Simulation summary

- BaAgGa3 [I-4m2], on the lattice of BaMgGa3: r2SCAN density of electronic states g(E) within roughly 0.2 eV on either side of the Fermi level 0.395 states/eV per atom
- Y4NiSn8 [Pmm2, orthorhombic]: r2SCAN first-neighbor distance r(Ni–Sn) 2.45 Å, distance between nearest tin atoms 2.91 Å, first-neighbor distance r(Y–Sn) 3.15 Å